CaMgTe2 (space group R-3m, #166)
functional: r2SCANh
unit cell volume (hexagonal axes, Z = 3): 351.0 Å³

CdCl2-type cadmium bromide
functional: LDA
cell volume V (hexagonal axes): 241.3 Å³
number of atoms in the cell: 9

SrMg2S3 (space group P-3m1, #164)
functional: OFR2
unit cell volume (6 atoms): 120.8 Å³

CoPd3Ni2Si3 (space group P3m1, #156)
functional: r²SCAN
unit cell volume: 126.4 Å³
number of atoms in the cell: 9

CuSn2Te3 (space group Immm, #71)
functional: PET-OMAD-S (machine-learned potential)
unit cell volume: 317.2 Å³
number of atoms in the cell: 12

La3Ga2AlH18 (space group P-3, #147)
functional: r²SCAN
unit cell volume: 232.1 Å³
number of formula units Z: 1
volume per atom: 9.670 Å³

cubic Laves phase ZrW2
functional: r²SCAN
unit cell volume (24 atoms): 444.5 Å³
volume per atom: 18.52 Å³

6H-silicon carbide
functional: PBEsol
unit-cell volume (12 atoms): 124.0 Å³
volume per atom: 10.33 Å³